First-principles data

When C₈H₁₂FeKN₈ (C2/c) is calculated with r2SCAN+rVV10, the elastic constant (C11) is 26.5 GPa, the elastic constant (C12) is 5.3 GPa, the elastic constant (C13) is 13.1 GPa, the elastic constant (C22) is 22.1 GPa, the elastic constant (C23) is 10.6 GPa and the elastic constant (C33) is 36.8 GPa.

We ran r²SCAN on ErNiGe (Pnma) and found that its elastic constant (C11) is 190 GPa, its elastic constant (C12) is 57.6 GPa, its elastic constant (C13) is 73.1 GPa, its elastic constant (C22) is 227 GPa, its elastic constant (C23) is 105 GPa and its elastic constant (C33) is 195 GPa.

We ran r²SCAN on RbC₄O₂N₂H₃S (C2/m) and found that its elastic constant (C44) is 8.3 GPa, its elastic constant (C55) is 7.8 GPa, its elastic constant (C66) is 3.6 GPa, its elastic constant (C15) is -2.6 GPa, its elastic constant (C25) is -5.1 GPa and its elastic constant (C35) is -9.4 GPa.

We ran r²SCAN on Cr₄Mn₃ (I4/mmm) and found that its elastic constant (C11) is 213 GPa, its elastic constant (C12) is 20.6 GPa, its elastic constant (C13) is 55.2 GPa, its elastic constant (C33) is 146 GPa, its elastic constant (C44) is 94.9 GPa and its elastic constant (C66) is 81.6 GPa.

When Ba₃Sr₄Ca₅ (P1̄) is calculated with r²SCAN, the elastic constant (C45) is 0.5 GPa, the elastic constant (C46) is -0.5 GPa and the elastic constant (C56) is -0.1 GPa.

We ran r2SCAN+U on BaMn₃O₆ (C2/m) and found that its elastic constant (C44) is 91.8 GPa, its elastic constant (C55) is 38.7 GPa, its elastic constant (C66) is 73.3 GPa, its elastic constant (C15) is 10.7 GPa, its elastic constant (C25) is 1.9 GPa and its elastic constant (C35) is -22.0 GPa.

We ran r²SCAN on CaAu3Ge (P4/nmm) and found that its elastic constant (C11) is 94.3 GPa, its elastic constant (C12) is 68.8 GPa, its elastic constant (C13) is 88.5 GPa, its elastic constant (C33) is 148 GPa, its elastic constant (C44) is 23.0 GPa and its elastic constant (C66) is 35.9 GPa.

When LaCrC₂ (Amm2) is calculated with r²SCAN, the elastic constant (C11) is 178 GPa, the elastic constant (C12) is 71.4 GPa, the elastic constant (C13) is 104 GPa, the elastic constant (C22) is 280 GPa, the elastic constant (C23) is 64.3 GPa and the elastic constant (C33) is 202 GPa.

When double perovskite La₂NiTiO₆ is calculated with r2SCAN+U, the elastic constant (C11) is 294 GPa, the elastic constant (C12) is 124 GPa, the elastic constant (C13) is 129 GPa, the elastic constant (C22) is 233 GPa, the elastic constant (C23) is 105 GPa and the elastic constant (C33) is 280 GPa.

When Sr₂Ru₂Ga₂C (C2/m) is calculated with r²SCAN, the elastic constant (C46) is 3.8 GPa.

We ran r²SCAN on Ca13Pd2 (P-1) and found that its elastic constant (C45) is 0.7 GPa, its elastic constant (C46) is -1.0 GPa and its elastic constant (C56) is 0.7 GPa.

We ran r²SCAN on GdCuO3 (Pnma) and found that its elastic constant (C11) is 137 GPa, its elastic constant (C12) is 135 GPa, its elastic constant (C13) is 76.5 GPa, its elastic constant (C22) is 314 GPa, its elastic constant (C23) is 115 GPa and its elastic constant (C33) is 209 GPa.

We ran r²SCAN on Zn₂InAsO₆ (C2/c) and found that its elastic constant (C46) is 5.2 GPa.

We ran r2SCAN+U on Ca₂MnNbO₆ (P2₁/m) and found that its elastic constant (C11) is 251 GPa, its elastic constant (C12) is 101 GPa, its elastic constant (C13) is 111 GPa, its elastic constant (C22) is 301 GPa, its elastic constant (C23) is 99.6 GPa and its elastic constant (C33) is 259 GPa.

When ordered Ta₀.₅Nb₀.₅Pt (Cmmm) is calculated with r²SCAN, the elastic constant (C44) is 161 GPa, the elastic constant (C55) is 54.9 GPa and the elastic constant (C66) is 161 GPa.

We ran r2SCAN+rVV10 on Sr2AlSiP (P21/m) and found that its elastic constant (C11) is 66.1 GPa, its elastic constant (C12) is 21.8 GPa, its elastic constant (C13) is 25.8 GPa, its elastic constant (C22) is 112 GPa, its elastic constant (C23) is 20.2 GPa and its elastic constant (C33) is 60.5 GPa.

We ran r²SCAN on Ag₂TiTe₃O₁₂ (C2/m) and found that its elastic constant (C46) is 17.0 GPa.

We ran r²SCAN on Zr₃NiIrPdAl₃ (P6̄) and found that its elastic constant (C11) is 243 GPa, its elastic constant (C12) is 92.7 GPa, its elastic constant (C13) is 133 GPa, its elastic constant (C33) is 192 GPa and its elastic constant (C44) is 94.2 GPa.

We ran r2SCAN+U+rVV10 on Na₂Ni(C₅O₅)₂·6H₂O (P1̄) and found that its elastic constant (C11) is 24.2 GPa, its elastic constant (C12) is 18.0 GPa, its elastic constant (C13) is 16.7 GPa, its elastic constant (C22) is 88.9 GPa, its elastic constant (C23) is 31.6 GPa and its elastic constant (C33) is 55.6 GPa.

We ran r2SCAN+rVV10 on BaTm₂S₄ (Pnma) and found that its elastic constant (C44) is 45.6 GPa, its elastic constant (C55) is 33.4 GPa and its elastic constant (C66) is 39.2 GPa.

We ran r²SCAN on Mg3Rh2Ga2 (R-3m) and found that its elastic constant (C11) is 208 GPa, its elastic constant (C12) is 93.9 GPa, its elastic constant (C13) is 48.5 GPa, its elastic constant (C33) is 101 GPa, its elastic constant (C44) is 24.7 GPa and its elastic constant (C14) is 14.4 GPa.

When Pt2Cu2ZnGa2 (C2/m) is calculated with r²SCAN, the elastic constant (C46) is -0.8 GPa.

We ran r²SCAN on Sc₆Al₂N (Fm3̄m) and found that its elastic constant (C11) is 131 GPa, its elastic constant (C12) is 58.9 GPa and its elastic constant (C44) is 71.9 GPa.

When Rb₂HgTe (Fm3̄m) is calculated with r2SCAN+rVV10, the elastic constant (C11) is 25.3 GPa, the elastic constant (C12) is 13.0 GPa and the elastic constant (C44) is 13.4 GPa.